First-principles data

Calculations on ordered BeSn$_{0.5}$Ge$_{0.5}$P$_{0.5}$As$_{1.5}$ [P1, no. 1] with r²SCAN yield a cell volume (8 atoms) of 163.4 Å³.
With r²SCAN, we obtain for Al$_2$PAs [P3m1, no. 156] a cell volume of 260.2 Å³, a number of formula units Z of 3 and a volume per atom of 21.69 Å³.
Calculations on ordered Cs$_{0.5}$Rb$_{0.5}$CdAs [P4mm, no. 99] with GGA-PBEsol yield a cell volume (6 atoms) of 178.6 Å³.
Calculations on FeNiAs4 [P2/m] with r²SCAN yield a cell volume (Z = 1) of 94.38 Å³ and a volume per atom of 15.73 Å³.
With r²SCAN, we obtain for Mg$_3$ZrNi$_8$ [R3m, no. 160] a cell volume (hexagonal axes) of 467.3 Å³ and a number of formula units Z of 3.
Calculations on Li4FeNbPo2O12 [P1] with r²SCAN yield a cell volume (20 atoms) of 216.6 Å³.
With HSEsol, we obtain for TaRh3 [P63/mmc] a cell volume of 111.6 Å³ and a number of atoms in the cell of 8.
Calculations on Ni$_4$AgCuBi$_2$ [Pm, no. 6] with PET-OMat-S (machine-learned potential) (remark: doubtful: it relaxed to a cell whose proportions differ from the given one's by over 8%) yield a cell volume (8 atoms) of 131.0 Å³ and a volume per atom of 16.38 Å³.